Simulation summary

## Cu$_2$Na$_3$P$_2$Rb (No. 6)
r2SCAN meta-GGA results
unit-cell volume: 177.1 Å³
number of formula units Z: 1

## Au$_2$Nb (No. 191)
DFT (PBEsol) results
unit-cell volume (Z = 1): 50.99 Å³

## Cl$_6$PtS$_2$ (No. 2)
r2SCAN+D4 results
unit-cell volume: 227.8 Å³
number of formula units Z: 1

## SSb$_2$Se$_2$ (No. 12)
DFT-LDA results
unit-cell volume: 246.5 Å³
number of formula units Z: 2

## TbAg4Cd (F-43m)
r2SCAN meta-GGA results
unit-cell volume: 476.4 Å³
number of formula units Z: 4

## Ga$_2$Ni$_2$Pb (No. 194)
DFT (PBEsol) results
unit-cell volume (10 atoms): 163.2 Å³

## Cd$_5$HgSe$_6$ (No. 156)
PET-OMat-S (machine-learned potential) results
unit-cell volume: 360.7 Å³
number of atoms in the cell: 12

## Ru$_{40}$Si$_{39}$W (No. 87)
r2SCAN meta-GGA results
unit-cell volume (Z = 2): 1994 Å³